1. I41/amd YSi2(001) on P-6m2 WC(10-10): r2SCAN+rVV10 W_sep 3.60 J m-2, minimum atom–atom distance between film and substrate 1.90 Å, work function of YSi2 minus that of WC -0.897 eV